At the r²SCAN level, ZrTi4Tc3 (space group P4/mmm, no. 123) (remark: the magnetic order is undecided) shows a total spin moment per formula unit of 2.22 μB.
At the r²SCAN level, CsCuInP6O18 (space group P-1) shows a magnetic moment of 1.00 μB/formula unit.
According to r²SCAN+U, HfTi2O6 (space group C2/m, no. 12) has a magnetic moment of 0.00 μB/formula unit.
At the r²SCAN level, Ta5SeS (space group I4mm, no. 107) shows a total spin moment of 0.00 μB per formula unit.
At the r²SCAN level, Ca7Sn3O2 (space group Cmmm, no. 65) shows a total magnetic moment per formula unit of 0.00 μB.
According to r²SCAN+rVV10, Si6Se (space group Cmcm, no. 63) has a total magnetic moment per formula unit of 0.00 μB.
At the HSE level, MnFeTi2O6 (space group R3, no. 146) shows a net moment of 1.0 μB/formula unit.
According to r²SCAN+rVV10, YThTeBr5 (space group Pm) has a magnetic moment of 0.00 μB per formula unit.
According to r²SCAN, Rb2CaHgF6 (space group P-3m1, no. 164) has a total spin moment of 0.00 μB per formula unit.
At the r²SCAN level, Ag16In8B8SeS31 (space group P1, no. 1) shows a net magnetic moment of 0.00 μB per formula unit.
According to LDA, MnSe (space group P63/mmc, no. 194) (remark: not the ground state) has a total magnetic moment of 3.60 μB/formula unit.
At the r²SCAN+rVV10 level, Nd2Mg (space group Cmcm) (remark: 4f moments left out) shows a total spin moment per formula unit of 0.14 μB.
At the r²SCAN level, Ag8Ta(BC4N4)7(CN)4 (space group R3, no. 146) (remark: the magnetic order is undecided) shows a net magnetic moment of 2.00 μB/formula unit.
According to r²SCAN, FePt5As (space group P4/mmm, no. 123) has a net moment of 0.00 μB per formula unit.
At the GGA-PBE level, CsPrTe2 (space group P63/mmc, no. 194) (remark: 4f moments left out) shows a magnetic moment of 0.00 μB/formula unit.
At the r²SCAN+rVV10 level, CuIn4MnSe8 (space group R3m) shows a total spin moment per formula unit of 3.99 μB.
According to r²SCAN, MnZn2As2 (space group P42/nmc, no. 137) has a net magnetic moment per formula unit of 0.00 μB.
At the r²SCAN+D3(BJ) level, W2VS5Te (space group Cm, no. 8) (remark: another spin order may be lower) shows a magnetic moment of 0.80 μB per formula unit.
According to HSE, B1 ScN has a total spin moment per formula unit of 0.00 μB.
According to r²SCAN, UGeTe (space group I4/mmm) has a magnetic moment per formula unit of 0.00 μB.
At the r²SCAN+rVV10 level, SrTeO4 (space group P21/c, no. 14) shows a total magnetic moment of 0.00 μB per formula unit.
According to optB86b-vdW, K2Au2P2Se6 (space group C2/m) has a magnetic moment of 0.00 μB per formula unit.
According to r²SCAN, CaPd4Si3 (space group P4/mmm, no. 123) has a total spin moment of 0.00 μB per formula unit.
According to r²SCAN, K2Fe2Si2O7 (space group P-31m, no. 162) (remark: another spin order may be lower) has a net moment of 8.00 μB per formula unit.